Calculated properties

| compound | symmetry | case | method | net magnetization [μB per atom] |
|---|---|---|---|---|
| orthorhombic Li2AgSnF8 | Cmmm, no. 65 | - | r²SCAN | 0.00 |
| orthorhombic SrCaCdF6 | Imm2, no. 44 | - | r²SCAN | 0.00 |
| WRu3B | Pm-3m | - | r²SCAN | 0.00 |
| AlGe5 | Cmcm | - | r²SCAN | 0.00 |
| Y4CuTe4 | Pnma | - | r²SCAN | 0.00 |
| monoclinic SrCoRuO5 | C2/c, no. 15 | - | r²SCAN+U | 0.12 |
| Al3RhO6 | Pc | - | r²SCAN | 0.00 |
| orthorhombic Y3GaTe2 | Immm, no. 71 | - | r²SCAN | 0.00 |
| rhombohedral MgNpCl6 | R-3, no. 148 | - | r²SCAN+rVV10 | 0.38 |
| FeZrF6 | Immm | - | r²SCAN+U | 0.00 |
| monoclinic CsNaCoBr4 | P2_1/m, no. 11 | - | r²SCAN+U+rVV10 | 0.00 |
| trigonal W3VS7Te | P3m1, no. 156 | ferromagnetic | LDA | 0.06 |
| orthorhombic Y3Co2 | Pnnm, no. 58 | - | r²SCAN | 0.12 |
| ZrCoBC | P4/nmm | - | r²SCAN | 0.03 |
| Ag3CrF7 | Cmmm | - | r²SCAN+U | 0.18 |
| tetragonal MnCoNbSi2 | I-4m2, no. 119 | at the lattice parameters of MnCoZrSi2 | SOGGA | 0.34 |